Computed values

With rev-vdW-DF2, we obtain for Hf<sub>3</sub>S<sub>2</sub>Se<sub>3</sub>Te (space group P3m1) a unit cell volume (Z = 1) of 221.4 Å³. Calculations on tungsten diphosphide (WP<sub>2</sub>) (space group Cmc2<sub>1</sub>) with PBE yield a conventional cell volume of 179.2 Å³, a number of atoms in the cell of 12 and a volume per atom of 14.93 Å³. Calculations on Cs2SnTe3 (space group C2/m) with r2SCAN+rVV10 yield a unit-cell volume (Z = 4) of 1117 Å³. Calculations on LaF3 (space group P63/mmc) with PBEsol+D3(BJ) yield a unit-cell volume (8 atoms) of 106.7 Å³. With HSE06, we obtain for CsLiCd<sub>2</sub>S<sub>3</sub> (space group Pmm2) a unit cell volume of 184.4 Å³ and a number of atoms in the cell of 7. With SevenNet-0 (machine-learned potential), we obtain for Ge<sub>4</sub>S<sub>5</sub>O<sub>3</sub> (space group P1) a unit cell volume of 257.9 Å³, a number of atoms in the cell of 12 and a volume per atom of 21.49 Å³. With HISS+SOC, we obtain for Ti<sub>4</sub>NiAg (space group Cmmm) a unit cell volume of 188.2 Å³, a number of formula units Z of 2 and a volume per atom of 15.68 Å³. Calculations on InAlPSb (space group R3m) with LAK yield a volume of the conventional unit cell (hexagonal axes) of 341.4 Å³, a number of formula units Z of 3 and a volume per atom of 28.45 Å³. Calculations on BaMnTaN<sub>3</sub> (space group C2/c) with r2SCAN yield a unit cell volume of 352.3 Å³ and a number of atoms in the cell of 24. Calculations on GaCdBi<sub>2</sub> (space group Fm-3m) with LAK yield a unit-cell volume of 477.7 Å³, a number of formula units Z of 4 and a volume per atom of 29.85 Å³. Calculations on SrCa<sub>3</sub>Mn<sub>2</sub>O<sub>8</sub> (space group P4mm) with r2SCAN+U yield a unit cell volume of 165.8 Å³ and a number of atoms in the cell of 14. Calculations on Co<sub>4</sub>IrPt<sub>4</sub> (space group I4/mmm) with r2SCAN yield a unit cell volume of 243.9 Å³ and a number of formula units Z of 2. With PBE+D3, we obtain for Ga3AlN4 (space group Pm) a unit-cell volume of 91.19 Å³, a number of atoms in the cell of 8 and a volume per atom of 11.40 Å³. Calculations on W<sub>2</sub>IrCo<sub>5</sub> (space group Amm2) with MACE-MPA-0 (machine-learned potential) yield a unit cell volume of 195.2 Å³ and a number of atoms in the cell of 16. Calculations on Ni<sub>6</sub>Fe<sub>3</sub>Si<sub>3</sub>O<sub>16</sub> (space group C2) with HSE06 yield a cell volume V (Z = 2) of 539.8 Å³ and a volume per atom of 9.640 Å³. Calculations on P2Se5 (space group P21/c) with LDA yield a cell volume V of 653.2 Å³ and a number of atoms in the cell of 28. Calculations on CsAgZnS<sub>2</sub> (space group Cmme) with r2SCAN+rVV10 yield a conventional cell volume of 512.8 Å³ and a number of formula units Z of 4. Calculations on TaRu8 (space group I4/mmm) with PET-MAD-S 1.6 (machine-learned potential) yield a unit cell volume of 253.0 Å³ and a number of formula units Z of 2. Calculations on GaSc<sub>2</sub>N<sub>3</sub> (space group P-3m1) with MACE-MPA-0 (machine-learned potential) yield a unit cell volume (6 atoms) of 65.15 Å³. Calculations on TiMnCrO<sub>6</sub> (space group P312) with MACE-MPA-0 (machine-learned potential) (remark: not the ground state) yield a unit cell volume of 90.71 Å³ and a number of atoms in the cell of 9. With r2SCAN, we obtain for InGa<sub>4</sub> (space group I4/mmm) a volume of the conventional unit cell of 204.0 Å³ and a number of atoms in the cell of 10. Calculations on VRe<sub>2</sub>As<sub>6</sub> (space group P2/m) with PBE yield a unit cell volume (18 atoms) of 323.8 Å³ and a volume per atom of 17.99 Å³. With r2SCAN, we obtain for Cd<sub>3</sub>Zn<sub>3</sub>S<sub>2</sub>Te<sub>4</sub> (space group P3m1) a cell volume (12 atoms) of 343.1 Å³. Calculations on Mg<sub>3</sub>Pd (space group P6<sub>3</sub>/mmc) with r2SCAN yield a cell volume (8 atoms) of 155.0 Å³ and a volume per atom of 19.38 Å³. With r2SCAN, we obtain for Mg<sub>10</sub>Si<sub>3</sub>O<sub>14</sub>F<sub>4</sub> (space group Pnnm) a unit cell volume (Z = 2) of 605.1 Å³. Calculations on Co2Sn3 (space group R-3c) with PBEsol yield a unit cell volume (hexagonal axes) of 561.5 Å³, a number of atoms in the cell of 30 and a volume per atom of 18.72 Å³. With PBEsol, we obtain for alpha-magnesium hydride (space group P4<sub>2</sub>/mnm) a volume of the conventional unit cell (6 atoms) of 60.17 Å³. With HISS, we obtain for La<sub>2</sub>Ti<sub>2</sub>GeO<sub>9</sub> (space group C2/m) a unit cell volume (Z = 4) of 707.6 Å³. Calculations on NiAs-type magnesium sulphide with LDA yield a unit cell volume of 68.85 Å³, a number of formula units Z of 2 and a volume per atom of 17.21 Å³. Calculations on alpha-potassium hydrogen difluoride with PET-OMAD-S (machine-learned potential) yield a unit cell volume (16 atoms) of 213.8 Å³. With HSE06, we obtain for V<sub>2</sub>SiO<sub>5</sub> (space group P-1) a unit cell volume of 332.2 Å³ and a number of formula units Z of 4. Calculations on AlAg (space group P4/mmm) with r2SCAN yield a unit cell volume of 99.16 Å³ and a number of formula units Z of 3.